DFT results

[r2SCAN+U shifted to the HSE06 gap] tetragonal Cl6 F1 Li4 Mn1 in I-4m2: theoretical blueshift of the absorption onset from the bandgap = 0.16 eV, absorption threshold for vertical transitions at α = 10 μm⁻¹ = 1.82 eV, absorption coefficient at 589 nm from direct transitions = 3.9 per μm, theoretical maximum power conversion efficiency of a 0.5 μm thick solar cell from direct absorption = 26.9 %
[r2SCAN shifted to the HSE06 gap] tetragonal Bi2 Pd4 Sb2 Zr3 in I-42m: theoretical blueshift of the absorption onset from the bandgap = 0.48 eV, absorption threshold for vertical transitions at α = 10 μm⁻¹ = 1.56 eV, absorption coefficient at 589 nm from direct transitions = 50 per μm, theoretical maximum power conversion efficiency of a 0.5 μm thick solar cell from direct absorption = 18.1 %
[r2SCAN shifted to the HSE06 gap] rhombohedral Cd1 Cu2 S8 Sn3 in R-3m: theoretical blueshift of the absorption onset from the bandgap = 0.23 eV, absorption threshold for vertical transitions at α = 10 μm⁻¹ = 2.27 eV, absorption coefficient at 589 nm from direct transitions = 5.1 per μm, theoretical maximum power conversion efficiency of a 0.5 μm thick solar cell from direct absorption = 22.5 %
[r2SCAN+rVV10 shifted to the HSE06 gap] CsPb2PdBr8 in P-1: theoretical blueshift of the absorption onset from the bandgap = 0.13 eV, absorption threshold for vertical transitions at α = 10 μm⁻¹ = 1.50 eV, absorption coefficient at 589 nm from direct transitions = 12 per μm, theoretical maximum power conversion efficiency of a 0.5 μm thick solar cell from direct absorption = 24.4 %
[r2SCAN shifted to the HSE06 gap] orthorhombic Ac1 Li1 N4 Th2 in Cmcm: theoretical blueshift of the absorption onset from the bandgap = 0.65 eV, absorption threshold for vertical transitions at α = 10 μm⁻¹ = 3.38 eV, absorption coefficient at 589 nm from direct transitions = 0.78 per μm, theoretical maximum power conversion efficiency of a 0.5 μm thick solar cell from direct absorption = 12.8 %
[r2SCAN shifted to the HSE06 gap] monoclinic Ag1 Ca2 S4 Y1 in P2/m: theoretical blueshift of the absorption onset from the bandgap = 1.25 eV, absorption threshold for vertical transitions at α = 10 μm⁻¹ = 3.86 eV, absorption coefficient at 589 nm from direct transitions = 0.00 per μm, theoretical maximum power conversion efficiency of a 0.5 μm thick solar cell from direct absorption = 2.6 %
[r2SCAN shifted to the HSE06 gap] triclinic Au1 O8 P2 Tc1 in P-1: theoretical blueshift of the absorption onset from the bandgap = 0.18 eV, absorption threshold for vertical transitions at α = 10 μm⁻¹ = 2.20 eV, absorption coefficient at 589 nm from direct transitions = 0.00 per μm, theoretical maximum power conversion efficiency of a 0.5 μm thick solar cell from direct absorption = 17.9 %
[r2SCAN shifted to the HSE06 gap] monoclinic Ag2 F7 Ti1 in C2/c: theoretical blueshift of the absorption onset from the bandgap = 0.08 eV, absorption threshold for vertical transitions at α = 10 μm⁻¹ = 1.02 eV
[r2SCAN+U shifted to the HSE06 gap] TlVCl2F in P4/mmm: theoretical blueshift of the absorption onset from the bandgap = 1.28 eV, absorption threshold for vertical transitions at α = 10 μm⁻¹ = 5.38 eV, absorption coefficient at 589 nm from direct transitions = 0.00 per μm, theoretical maximum power conversion efficiency of a 0.5 μm thick solar cell from direct absorption = 0.8 %
[r2SCAN+rVV10 shifted to the HSE06 gap] C32H36Cl2N4O4Ru in P-1: theoretical blueshift of the absorption onset from the bandgap = 0.33 eV, absorption threshold for vertical transitions at α = 10 μm⁻¹ = 2.30 eV, absorption coefficient at 589 nm from direct transitions = 0.25 per μm, theoretical maximum power conversion efficiency of a 0.5 μm thick solar cell from direct absorption = 14.7 %
[r2SCAN+rVV10 shifted to the HSE06 gap] monoclinic Cl9 K2 O2 Pr4 in P2_1/m (remark: 4f levels left out): theoretical blueshift of the absorption onset from the bandgap = 0.12 eV, absorption threshold for vertical transitions at α = 10 μm⁻¹ = 2.30 eV, absorption coefficient at 589 nm from direct transitions = 5.2 per μm, theoretical maximum power conversion efficiency of a 0.5 μm thick solar cell from direct absorption = 27.5 %
[r2SCAN+rVV10 shifted to the HSE06 gap] orthorhombic As2 Cs2 Pd1 in Cmcm: theoretical blueshift of the absorption onset from the bandgap = 0.61 eV, absorption threshold for vertical transitions at α = 10 μm⁻¹ = 2.13 eV, absorption coefficient at 589 nm from direct transitions = 7.7 per μm, theoretical maximum power conversion efficiency of a 0.5 μm thick solar cell from direct absorption = 15.1 %
[r2SCAN+rVV10 shifted to the HSE06 gap] triclinic C18H13ClN2O in P-1: theoretical blueshift of the absorption onset from the bandgap = 0.00 eV, absorption coefficient at 589 nm from direct transitions = 0.00 per μm, theoretical maximum power conversion efficiency of a 0.5 μm thick solar cell from direct absorption = 19.8 %
[r2SCAN+rVV10 shifted to the HSE06 gap] monoclinic Li1 Rb1 Se3 Zr1 in P2_1/m: theoretical blueshift of the absorption onset from the bandgap = 0.23 eV, theoretical maximum power conversion efficiency of a 0.5 μm thick solar cell from direct absorption = 21.3 %
[r2SCAN shifted to the HSE06 gap with spin–orbit coupling] YBiOS2 in P4/nmm: theoretical blueshift of the absorption onset from the bandgap = 0.00 eV, theoretical maximum power conversion efficiency of a 0.5 μm thick solar cell from direct absorption = 15.9 %
[r2SCAN+rVV10 shifted to the HSE06 gap] monoclinic Bi2 Se6 Tl2 U1 in C2/m: theoretical blueshift of the absorption onset from the bandgap = 0.12 eV, absorption threshold for vertical transitions at α = 10 μm⁻¹ = 2.88 eV, absorption coefficient at 589 nm from direct transitions = 1.8 per μm, theoretical maximum power conversion efficiency of a 0.5 μm thick solar cell from direct absorption = 13.2 %